crystal	symmetry	case	functional	remark	result
half-Heusler ScAuSn	F-43m	at 6 GPa	DFT-PBEsol	-	theoretical smallest direct gap 1.507 eV
tetragonal H₄NI	P4/nmm, tetragonal	-	DFT (LDA)	-	theoretical smallest direct gap 3.959 eV
monoclinic KAg₄F₇ (potassium silver fluoride)	Cm, monoclinic	-	DFT-HSE06	-	sizes of the largest moments within atomic spheres (Ag) 0.58 μB; sizes of the largest moments within atomic spheres (F) 0.10 μB
MgCd2NpO6	P21/c	-	r2SCAN+U	-	field gradient Vzz (Mg) 0.37 ×10²¹ V/m²; field gradient's asymmetry (Mg) 0.59; quadrupole coupling size (Mg) 1.76 MHz; highest NQR line (Mg) 0.498 MHz; field gradient Vzz (Cd) -6.85 ×10²¹ V/m²; field gradient's asymmetry (Cd) 0.29
hexagonal Nb₅N₆(101̄2) on a rhombohedral AlF₃(011̄2) substrate	-	-	r2SCAN+rVV10 with HSE06 band edges	this method failed a lab check: a barrier's change between two metals on one substrate	electron barrier 3.20 eV; hole barrier 7.54 eV
HgCd2SeS2	Cmc21	-	G0W0@r2SCAN, with spin-orbit coupling where it matters, averaged at 300 K, over all directions	-	mean hole mass by G0W0 1.00 mₑ
tetragonal MnPt₇Si₂ (manganese platinum silicide)	I4/mmm, tetragonal	-	DFT-r2SCAN	-	volume 15 Å³ per atom
monoclinic Ca₂Ir₂GaGe₃ (calcium iridium gallium germanide)	Cm, monoclinic	-	DFT-r2SCAN	-	formation energy -0.6 eV per atom
monoclinic Cu₂In₂S₃Te	C2, monoclinic	+1.2% shear deformation between [100] and [010]	DFT-PBEsol	-	energy relative to the unstrained cell 0.337 meV/atom; shear stress 0.399 GPa
SnBi3	R-3m	119Sn Mössbauer spectrum	r2SCAN+rVV10	-	isomer shift against CaSnO3 or SnO2 (Sn) 2.65 mm/s; quadrupole splitting (Sn) -0.20 mm/s; field gradient Vzz (Sn) 2.36 ×10²¹ V/m²; field gradient's asymmetry (Sn) 0.00
tetragonal Cs₂AgCaF₆ (cesium silver calcium fluoride)	P4/mmm, tetragonal	-	DFT-r2SCAN	-	states at the Fermi level 0.11 per eV per atom
Zr4Ir3	R-3m	-	DFT-r2SCAN	-	states at the Fermi level per eV per atom of its element (Zr 4d) 0.59; states at the Fermi level per eV per atom of its element (Ir 5d) 0.33
NiAgCu6	Pmm2	+1% biaxial strain in the (010) plane	DFT-HSE06	-	theoretical band gap 0.0 eV
orthorhombic Ca₅Ga₂As₆ (calcium gallium arsenide)	Pbam, orthorhombic	As-site Ge (GeAs), Wyckoff position 4h (0.02, 0.41, 0.5)	DFT-HSE06	further charges may be stable	transition level above valence band (+1/0) 0.03 eV; transition level below conduction band (+1/0) 0.67 eV; transition level above valence band (0/-1) 0.45 eV; transition level below conduction band (0/-1) 0.25 eV
hexagonal RuZn₂Si (ruthenium zinc silicide)	P6₃/mmc, hexagonal	-	DFT-r2SCAN	-	interband ε2 (0.5 eV) 15; interband ε2 (0.75 eV) 12; interband ε2 (1 eV) 10; interband ε2 (1.25 eV) 13; interband ε2 (1.5 eV) 11; interband ε2 (2 eV) 15
cubic Sn₃W₂O₉ (tin tungsten oxide)	P2₁3, cubic	-	DFT-r2SCAN	-	volume 21 Å³ per atom